Calculated properties

O4SnV (space group Cmmm, no. 65) was studied in HSE06 hybrid DFT, where its volume of the unit cell (Z = 2) equals 129.7 Å³ and its volume per atom equals 10.81 Å³.

Within B3LYP, Al3CeNi2 (space group P6/mmm, no. 191) is found to have a volume of the unit cell (6 atoms) of 102.1 Å³.

Within WC, MgZnSSe (space group P3m1) is found to have a volume of the unit cell of 92.41 Å³ and a number of formula units Z of 1.

Within optB88-vdW, NbTiVW (space group F-43m, no. 216) is found to have a volume of the unit cell of 256.5 Å³ and a number of atoms in the cell of 16.

beta-silicon nitride (space group P63/m, no. 176) was studied in DFT (PBE), where its volume of the unit cell (Z = 2) equals 150.0 Å³.

Within rev-vdW-DF2, InNbRu2 (space group Fm-3m, no. 225) is found to have a volume of the unit cell of 259.4 Å³ and a number of formula units Z of 4.

Mn3Cu4Si (space group C2) was studied in r2SCAN meta-GGA, where its volume of the unit cell equals 201.6 Å³ and its number of atoms in the cell equals 16.

I5InK4 (space group R-3m, no. 166) was studied in r²SCAN+rVV10, where its volume of the unit cell (hexagonal axes, 30 atoms) equals 1282 Å³.

Within PET-OMat-S (machine-learned potential), AuPdSn8 (space group C222, no. 21) is found to have a volume of the unit cell (20 atoms) of 514.1 Å³ and a volume per atom of 25.71 Å³.

Within r2SCAN meta-GGA, PuCmFe4 (space group P-3m1) is found to have a volume of the unit cell of 200.2 Å³, a number of atoms in the cell of 12 and a volume per atom of 16.68 Å³.

Within r2SCAN meta-GGA, zinc pyroarsenate (space group P-1, no. 2) is found to have a volume of the unit cell (Z = 2) of 264.2 Å³.

Within optB88-vdW, In3NSb2 (space group P3m1, no. 156) is found to have a volume of the unit cell (6 atoms) of 177.1 Å³.

Within PET-OMat-S (machine-learned potential), Fe4Si2Zr (space group P42/mnm, no. 136) is found to have a volume of the unit cell of 176.6 Å³ and a number of formula units Z of 2.

C4HfV3 (space group Pmm2, no. 25) was studied in HSE06 hybrid DFT, where its volume of the unit cell (Z = 1) equals 96.91 Å³ and its volume per atom equals 12.11 Å³.

Within r2SCAN meta-GGA, CoGeS3 (space group P42/mnm, no. 136) is found to have a volume of the unit cell (20 atoms) of 441.4 Å³.

RbGa3O5 (space group P212121) was studied in r2SCAN meta-GGA, where its volume of the unit cell equals 536.4 Å³ and its number of formula units Z equals 4.

Within MACE-MPA-0 (machine-learned potential), Ru2ZrN3 (space group P-3m1) is found to have a volume of the unit cell of 158.2 Å³ and a number of atoms in the cell of 12.

Within optB88-vdW, Cd3La2Pt3 (space group Amm2, no. 38) is found to have a volume of the unit cell of 364.5 Å³, a number of formula units Z of 2 and a volume per atom of 22.78 Å³.

Within PBE+D4, AgH2O2P (space group C2/m, no. 12) is found to have a volume of the unit cell (24 atoms) of 320.4 Å³.

Within r2SCAN meta-GGA, hafnium germanate (space group P-4m2, no. 115) is found to have a volume of the unit cell (6 atoms) of 62.82 Å³ and a volume per atom of 10.47 Å³.

Within r2SCAN meta-GGA, CrKTe2 (space group R-3m, no. 166) is found to have a volume of the unit cell (hexagonal axes, 12 atoms) of 356.0 Å³.

BaP2RhTi (space group F222, no. 22) was studied in r²SCAN+SOC, where its volume of the unit cell equals 416.6 Å³, its number of atoms in the cell equals 20 and its volume per atom equals 20.83 Å³.

NO3Tl3 (space group Pm, no. 6) was studied in r2SCAN meta-GGA, where its volume of the unit cell (7 atoms) equals 153.4 Å³.

Within HSE06+D3, Ba5Ta4O15 (space group P-3m1) is found to have a volume of the unit cell (24 atoms) of 334.1 Å³.